Calculated properties

| Crystal | Space group | Case | Method | Remark | Result |
|---|---|---|---|---|---|
| MnAuZn2 | I-4m2 | neutral Au vacancy, 32-atom cell, from the pure elements | r2SCAN | - | E_form 1.45 eV |
| KSr4(BO3)3 | Ama2, no. 40 | - | r2SCAN | - | dE_g/dP 73.4 meV/GPa; theoretical V(dE_g/dV) -6.14 eV; theoretical rate of change of the minimum vertical gap with the natural logarithm of volume -6.04 eV; modulus of hydrostatic compression 83.7 GPa |
| Ba5InAl5 | P-6m2 | - | r2SCAN | - | Al–Al nearest-neighbor distance 2.72 Å; Ba–Al nearest-neighbor distance 3.51 Å; Ba–In nearest-neighbor distance 3.51 Å |
| Sn2GeO6 | P4_2/mnm, no. 136 | (100) facet | r2SCAN | - | γ_surf 1.31 J/m² |
| K2Os(NO)(NO2)2Cl3 | P21/m | - | r2SCAN | - | convex hull distance ΔE_hull 87 meV atom⁻¹; cohesion energy 3.98 eV per atom; D_calc 3.11 g/cm^3; E_form (SOC) -0.953 eV per atom |
| Ca2Pt4Ge3P | P-4m2 | - | r2SCAN | - | ħω_p 4.61 eV; RMS Fermi velocity 5.89 ×10⁵ m/s; figure of merit ρ_0λ 14.5 ×10⁻¹⁶ Ω m²; smallest intraband plasma frequency 2.13 eV; ω_p,max 5.44 eV; ρλ product along the best axis 10.3 ×10⁻¹⁶ Ω m² |
| Cd2FeNbO6 | R3, no. 146 | - | r²SCAN+U | - | D_calc 6.63 g/cm^3; energy above the lowest-energy combination of other phases 26 meV atom⁻¹ |
| Pb4CuV3O12 | P-3, no. 147 | - | HSE06 | - | theoretical E_gap 2.70 eV |
| Ba2YGaTe5 | Cmc2_1, no. 36 | H interstitial, growth conditions most conducive to defect formation | r²SCAN+rVV10 with HSE06 band edges | further charges may be stable | ΔH_f (E_F = E_VBM + E_g/2) 1.39 eV |
| SrCaCuF6 | C2/c, no. 15 | - | r²SCAN+U | - | V/N 15.4 Å³ per atom |
| CuCd2GaS4 | I-42m, no. 121 | - | r2SCAN | - | D_calc 4.63 g/cm^3; energy above the lowest-energy combination of other phases 26 meV atom⁻¹; cohesion energy 3.32 eV per atom |
| ordered YTe0.25Se0.75 | P6_3/mmc, no. 194 | - | r2SCAN | the crystal is unstable | exothermicity of the reaction with Mg(s) 0.04 eV per Mg atom |
| BiSc3Te2 | Cmcm, no. 63 | - | r²SCAN+rVV10 | - | formation energy -1.21 eV per atom |
| TiMoHfC3 | P3m1, no. 156 | - | optB88-vdW | - | average DOS within approximately ±0.4 eV of the Fermi level 0.373 states/eV per atom |
| C3H12InN | R3m, no. 160 | - | r2SCAN | - | theoretical smallest valence-to-conduction band gap at the same k-point 5.411 eV |
| MnFe3As4 | Pm | - | r2SCAN | - | g(E_F) 0.29 per eV per atom |
| CaF2 | Pnma | Mg on Ca's site, in the growth that favours it most | r²SCAN with HSE06 band edges | further charges may be stable | formation energy (charge +1, Fermi level at VBM) -1.48 eV; formation energy (charge -1, Fermi level at VBM) 9.98 eV; formation energy (charge -2, Fermi level at VBM) 19.25 eV |
| AgAuO2 | P2_1/c, no. 14 | p-type conduction | r²SCAN+SOC | The undoped crystal's own electrons and holes change the coefficient by 10 μV/K or more up to 10¹⁹ per cm³ at 900 K, and the second set's often at heavier doping and lower temperature too. Those values, of which some even have their sign reversed, hang on the gap, and on giving electrons and holes the same relaxation time. r2SCAN usually makes a gap too narrow. HSE06 gives these bands a gap of 1.85 eV | maximum S²σ/τ at 300 K 13 ×10¹⁰ W/(m K² s); maximum S²σ/τ at 600 K 38 ×10¹⁰ W/(m K² s); maximum S²σ/τ at 900 K 57 ×10¹⁰ W/(m K² s) |
| NdVO3 | P-1, no. 2 | - | r²SCAN+U and HSE06 | - | low-frequency dielectric constant 19.2 |
| Si3Ge5 | R3m | - | evGW0@r²SCAN | - | theoretical smallest valence-to-conduction band gap at the same k-point 1.386 eV |
| hexagonal tantalum heminitride | P-31m, no. 162 | (11-22) facet | r2SCAN | - | γ_surf 2.98 J/m² |
| RbHgClF2 | P4/mmm, no. 123 | - | r2SCAN | - | m_e* (DOS) 0.30 m_0; 300 K effective density of conduction-band states N_C 4.1e+18 cm⁻³; effective hole mass 0.68 m_0; valence-band density-of-states effective mass 1.3 m_0; N_V (300 K) 3.6e+19 cm⁻³; energy separation between the two highest valence bands 0.10 eV |
| Co3Zr deposited on a-HfO2 | - | - | r2SCAN | a learned potential made the glass | work function Φ of the detached electrode 3.577 eV; rigid work of separation 2.836 J/m² |
| Ba2ScHfS6 | Fm-3m, no. 225 | - | r²SCAN+rVV10 | - | unscreened Drude plasma energy 2.26 eV; lowest plasmon frequency 0.95 eV; spectral width of the transmission window above the plasmon 1.03 eV; solar absorptivity of the opaque material 75 %; luminous transmittance of a 10 nm thick film 71 %; mean ε2 over 800–2500 nm (interband only, no Drude term) 0.56 |
| AuCu2Li | I-4m2, no. 119 | +1.6% (110) biaxial strain | r2SCAN | - | unit cell dimension a 3.761 Å; c-axis length 7.591 Å; D_calc 10.24 g/cm^3; average nearest-neighbor distance 2.623 Å; distance from gold to the closest atom in its first coordination shell 2.623 Å; longest Au bond length in the first coordination shell 2.695 Å |
| Zn19Zr19NbN40 | Cm, no. 8 | compare: mixture | BEEF-vdW | - | formation energy calculated with the BEEF-vdW functional -0.825 eV per atom; BEEF-vdW ensemble standard deviation of the formation energy 0.200 eV per atom; spread in the energy relative to the mixture of competing phases 3 meV atom⁻¹; ensemble fraction with E < E(competing-phase mixture) 0.00 % |
| C54 TiSi2 | Fddd | dilute P solute | r2SCAN | it replaces Si | heat of solution ΔH_sol at the solubility limit 0.52 eV; solute-induced volume change -1.6 Å³ per solute atom |
| LiUI4Br2 | C2/m, no. 12 | - | r²SCAN+rVV10 | - | m_e* (2° from [001]) 2.4 m_0; effective electron mass at 2° to the a* axis 16 m_0 |
| CuMg2V2O8 | P2_1/c, no. 14 | - | r²SCAN shifted to the HSE06 gap | - | E_onset (direct absorption, α = 1/μm) 3.83 eV; theoretical onset energy in excess of the band gap E_g 0.24 eV; E_onset (direct absorption, α = 10/μm) 5.05 eV; optical absorption coefficient for vertical transitions at a wavelength of 589 nm 0.00 per μm; maximum theoretical PV efficiency for a 0.5-micrometer-thick absorber (direct absorption only) 0.2 % |
| c-diindium trioxide | - | F-for-O substitution complexed with a Sn-for-In substitution | r2SCAN | - | minimum energy found with respect to the nearest pair for charge +2 and defect–defect distance 4.01 Å -0.31 eV; minimum energy found with respect to the nearest pair for charge +2 and defect–defect distance 4.11 Å -0.21 eV; minimum energy found with respect to the nearest pair for charge +2 and defect–defect distance 4.55 Å -0.26 eV |
| In2Ta2O5 | P2_1/c, no. 14 | - | r2SCAN | - | net magnetic moment μ 0.00 μ_B/atom |
| YBiSe3 | R3m, no. 160 | - | r²SCAN+rVV10 | - | ω_max 228 cm⁻¹; ω_LO,max at Γ 228 cm⁻¹; average phonon frequency ⟨ω⟩ 122 cm⁻¹; θ_D (from mean phonon frequency) 235 K; widest gap in the phonon density of states 0 cm⁻¹; phonon zero-point energy E_ZP 22.7 meV atom⁻¹ |